DFT results

At the r²SCAN+DMFT on the frontier bands at 600 K level, perovskite GdVO3 shows an instantaneous local moment along one axis by DMFT on the frontier bands of 1.99 μB.